DFT results

## TaPd2 (space group Immm), -2.25% biaxial strain in the (100) plane, other dimensions held
PBEsol results
lowest Γ-point phonon frequency excluding acoustic modes (imaginary reported as negative): 134.0 1/cm

## LuNi₂Si₂ (space group I4/mmm, tetragonal), -1% strain applied along the [100] axis
r²SCAN results
lowest Γ-point phonon frequency excluding acoustic modes (imaginary reported as negative): 139.7 1/cm

## ordered CdS₀.₈Te₀.₂ (space group I4̄, tetragonal)
Stillinger-Weber (force field) results
lowest Γ-point phonon frequency excluding acoustic modes (imaginary reported as negative): 102.2 1/cm

## LaRh₂B₂C (space group I4/mmm, tetragonal)
r²SCAN results
lowest Γ-point phonon frequency excluding acoustic modes (imaginary reported as negative): 105.3 1/cm

## TaNb₂Mn₃ (space group P4/mmm, tetragonal)
HSE06 results
lowest Γ-point phonon frequency excluding acoustic modes (imaginary reported as negative): 103.0 1/cm

## PdCu4Sb (space group F-43m), +3.38% shear strain between [001] and [110]
r²SCAN results
lowest Γ-point phonon frequency excluding acoustic modes (imaginary reported as negative): 32.80 1/cm

## ordered GeS₀.₅Te₀.₅ (space group Cm, monoclinic), (001)-plane biaxial strain: -1%
PBEsol results
lowest Γ-point phonon frequency excluding acoustic modes (imaginary reported as negative): 64.14 1/cm
lattice thermal conductivity (κ_xx + κ_yy + κ_zz)/3 at room temperature: 1.654 W m-1 K-1
average κ_L at room temperature (isotopically pure): 1.667 W m-1 K-1

## Ni2SnSb (space group P-6m2)
MACE-MPA-0 (machine-learned potential) results
lowest Γ-point phonon frequency excluding acoustic modes (imaginary reported as negative): 127.0 1/cm